Calculated properties

As measured, CdGeP2 (I-42d) has a band gap of 1.8 eV (0 K). According to QSGW, cadmium germanium phosphide chalcopyrite has a QSGW direct band gap of 1.84 eV.

At the r2SCAN+rVV10 shifted to the HSE06 gap level, triclinic C₁₁H₁₅N₃O₆ [P1̄, #2] shows a calculated optical absorption onset relative to Eg of 0.02 eV, a direct optical absorption onset E_onset at 10 μm⁻¹ of 3.86 eV, an α_direct at λ = 589 nm of 0.00 per μm and a η_max of an ideal 0.5 μm thick solar cell (direct transitions only) of 3.4 %.

According to r2SCAN, WO3 [Pnma] (remark: has imaginary modes; without LO-TO splitting) has a highest Γ-point phonon frequency of 1063 cm⁻¹.

At the DD-RSH-CAM level, P vacancy in CdSbP [C2] shows a donor level (0/1+) above Ev of 0.65 eV and a donor level (0/1+) below Ec of 0.00 eV.

According to r2SCAN, monoclinic GaAl₂As₃ [Cc, #9] (at a temperature of 300 K) has a heat-carrier mean free path (median) of 420 nm, a κ-weighted median phonon speed of 3.0 km/s and a median τph (heat carriers) of 120 ps.

At the r2SCAN level, rhombohedral MgMnIn₄S₈ [R3m, #160] shows a first-neighbor distance r(Mg–S) of 2.45 Å, a first-neighbor distance r(In–S) of 2.49 Å and a first-neighbor distance r(Mn–S) of 2.56 Å.

At the r2SCAN level, hexagonal LaZr₃N₄ [P6₃/mmc, #194] shows an orbital-resolved DOS at EF for La 5d (eV⁻¹ per La atom) of 0.44, an orbital-resolved DOS at EF for La 4f (eV⁻¹ per La atom) of 0.13, an orbital-resolved DOS at EF for Zr 4d (eV⁻¹ per Zr atom) of 0.46 and an orbital-resolved DOS at EF for N 2p (eV⁻¹ per N atom) of 0.089.

According to SG4, the (001) surface of ZrCoSi [Pnma] (10.6 Å film) has a calculated band gap of 0.00 eV.

According to r2SCAN+rVV10, BaUP2S8 [P42/mbc] (at 300 K) has a heat-carrier mean free path (median) of 48 nm, a κ-weighted median phonon speed of 1.8 km/s and a median τph (heat carriers) of 24 ps.

According to r2SCAN+rVV10, Mo(110) deposited on N-terminated Ta₂N(112̄1) (ε-Fe2N structure) has a work of separation of 3.78 J m⁻², a work of adhesion (capped at twice the metal surface energy) of 3.78 J m⁻², a Young contact angle θY of 83.0 degrees and an interfacial distance of 1.47 Å.

According to r2SCAN+rVV10, the orthorhombic Pd₂S₃(0 0 1) surface [Pmmn, #59] has a valence band maximum below the vacuum level of 5.11 eV.

At the r2SCAN's bands fitted to HSE06's (with spin-orbit coupling) level, hexagonal actinium nitride [P6₃mc, #186] shows a band gap used in the calculation (HSE06 with spin-orbit coupling) of 0.81 eV.

At the r2SCAN+rVV10 level, Ca2Ti2O5Br2 [I4/mmm] shows an electron effective mass of 0.92 m0.

At the r2SCAN level, orthorhombic Li₂PtS₂ [Immm, #71] shows a Vzz at the Li nucleus of -0.013 ×10²¹ V/m², an electric field gradient asymmetry η at the lithium nucleus of 0.61, a Li quadrupolar coupling constant CQ (absolute value) of 0.013 MHz, a highest nuclear quadrupole resonance frequency of lithium of 0.007 MHz, a Vzz at the S nucleus of -10.6 ×10²¹ V/m² and an electric field gradient asymmetry η at the sulfur nucleus of 0.48.

At the r2SCAN+rVV10 level, Tl3CaPu2Te6 [C2/m] shows a magnitude of ms(Pu) with SOC of 4.57 μ_B.

According to r2SCAN, CaAuSb [P63/mmc] has a gold 5d occupation number per atom of 9.8, a gold 5d band centre (filled states only, Fermi level at zero) of -5.56 eV, an antimony 5s occupation number per atom of 1.7, an antimony 5s band centre (filled states only, Fermi level at zero) of -10.37 eV, an antimony 5p occupation number per atom of 4.4 and an antimony 5p band centre (filled states only, Fermi level at zero) of -3.47 eV.

At the r2SCAN+rVV10 shifted to the HSE06 gap level, monoclinic TlPdCl₆ [C2/m, #12] shows a calculated optical absorption onset relative to Eg of 0.07 eV, a direct optical absorption onset E_onset at 10 μm⁻¹ of 2.02 eV and a η_max of an ideal 0.5 μm thick solar cell (direct transitions only) of 24.6 %.

At the r2SCAN+U level, La7Mo7O30 [R-3] (at 300 K) shows a lattice thermal conductivity (κl) along [100] of 2.0 W m-1 K-1, a κ_lat (b axis) of 2.0 W m-1 K-1 and a κ_lat (c axis) of 2.3 W m-1 K-1.

According to r2SCAN, Li4Pb3O8 [R-3m] has an average volume per atom of 12.6 Å³/atom.

According to r2SCAN+U+rVV10, CuAl2Si4O12 [C2] has an average volume per atom of 11.1 Å³/atom.

At the PBEsol+DMFT at 600 K with a fixed double counting, paramagnetic level, Mn2Ti7Nb2N9 [I4/mmm] (double counting: fixed, bands: pbesol, kelvin: 600) shows a band gap of the paramagnetic state from DMFT of 0.0 eV, a DMFT mass enhancement of 2.11, a DMFT Sommerfeld coefficient Cel/T per formula unit of 66.7 mJ/(mol K²), a maximum single-axis long-lived local moment of the paramagnetic phase from DMFT of 1.59 μ_B and a maximum DMFT instantaneous local moment √⟨m_z²⟩ of 2.50 μ_B.

At the RPA+ on HSE06's orbitals level, As migration by the interstitial mechanism in AlN (wurtzite, charge -1) (remark: this method missed its lab check) shows a ΔEm for three-dimensional migration of 1.66 eV.

According to LAK, rhombohedral NaAlS₂ [R3m, #160] (remark: doubtful: it includes the strain energy of another functional's geometry) has an E_f of -1.36 eV atom⁻¹.

According to r2SCAN+U, monoclinic CsUBr₅ [C2/c, #15] has a magnitude of ms(U) with SOC of 1.82 μ_B.

According to r2SCAN, the monoclinic W₂Si₃O₁₂(1 1 0) surface [C2/c, #15] has a valence band maximum below the vacuum level of 7.04 eV.

At the r2SCAN+SOC level, orthorhombic Hf₂IrPd [Cmcm, #63] shows a D(E) averaged from about 0.2 eV below to about 0.2 eV above EF of 0.599 states/eV per atom.

According to HSE06 with spin–orbit coupling, mobile holes (h⁺) in monoclinic palladium selenite [P2₁/m, #11] has a Seebeck coefficient (1e+18 cm⁻³ doping, 600 K) of 709 uV/K, a Seebeck coefficient (1e+19 cm⁻³ doping, 600 K) of 511 uV/K, a Seebeck coefficient (1e+20 cm⁻³ doping, 600 K) of 315 uV/K and a Seebeck coefficient (1e+21 cm⁻³ doping, 600 K) of 137 uV/K.

At the HSE06 level, C on O's site next to C on O's site in bixbyite In2O3 [Ia-3] (remark: a level of C_O–C_O may be missing; shallow levels aren't counted) shows a minimum stable defect charge q of 2 e.

At the r2SCAN+rVV10 level, tetragonal Cs₂NpBr₅Cl [I4mm, #107] shows an E_f of -2.01 eV atom⁻¹.

According to r2SCAN+rVV10, rhombohedral NaYS₂(0001) grown on rhombohedral GeTe(112̄0) has a work of separation of 0.28 J m⁻², a smallest cross-interface atomic separation of 2.99 Å and an interface dipole potential step ΔV of -1.12 eV.

According to r2SCAN, monoclinic lithium erbium tetraphosphate [C2/c, #15] (at a temperature of 300 K) has a cubic anharmonic force as a percentage of the harmonic force at classical thermal displacements of 13, a percentage of the inverse lifetime of heat-carrying phonons due to four-phonon collisions of 12 and a percent of lattice heat conduction due to interband phonon tunneling of 14.

According to r2SCAN+rVV10, monoclinic FrGa₃Cl₈ [C2/m, #12] has an energy separation between the two highest valence bands of 0.67 eV.